First-principles data

Q: What does r2SCAN+rVV10 give for Fm-3m TiN(100) on Fm-3m KBr(100)?
A: The smallest cross-interface atomic separation is 3.11 angstrom and the interface dipole is 0.561 eV.

Task: estimate the DFT-PBEsol result for In₃GaTeSeS₂ in Pm, monoclinic.
Answer: bulk elastic modulus 29 GPa